DFT results

Boltzmann equation in PET-MAD, on a structure that the potential relaxed and DFT didn't gives Y2Ti2O5S2 [I4/mmm] (temperature: 300) a mean lattice thermal conductivity at 300 K by the Boltzmann equation in a learned potential of 6.38 W/(m K), a lattice thermal conductivity in its best direction at 300 K by the Boltzmann equation in a learned potential of 8.03 W/(m K), a lattice thermal conductivity in its worst direction at 300 K by the Boltzmann equation in a learned potential of 3.07 W/(m K), a ratio of the best direction's lattice thermal conductivity to the worst's at 300 K by the Boltzmann equation in a learned potential of 2.62, a mean lattice thermal conductivity with one isotope of each element at 300 K by the Boltzmann equation in a learned potential of 6.40 W/(m K) and a mean width of the phonons, as a share of their frequency, at 300 K by the Boltzmann equation in a learned potential of 2.91 %.

Boltzmann equation in PET-MAD, on a structure that the potential relaxed and DFT didn't gives BiSc3Mo2O12 [P2/c] (temperature: 300) a mean lattice thermal conductivity at 300 K by the Boltzmann equation in a learned potential of 1.66 W/(m K), a lattice thermal conductivity in its best direction at 300 K by the Boltzmann equation in a learned potential of 2.03 W/(m K), a lattice thermal conductivity in its worst direction at 300 K by the Boltzmann equation in a learned potential of 1.37 W/(m K), a ratio of the best direction's lattice thermal conductivity to the worst's at 300 K by the Boltzmann equation in a learned potential of 1.48, a mean lattice thermal conductivity with one isotope of each element at 300 K by the Boltzmann equation in a learned potential of 1.67 W/(m K) and a mean width of the phonons, as a share of their frequency, at 300 K by the Boltzmann equation in a learned potential of 4.28 %.